{"formula": "ScIn3S6", "sg": "R3", "xc": "r2SCAN", "bulk over shear modulus": 2.85, "longitudinal sound speed [km/s]": 5.32, "transverse sound speed [km/s]": 2.60, "mean sound speed [km/s]": 2.92, "Debye temperature [K]": 310, "minimum lattice thermal conductivity [W/(m K)]": 0.74}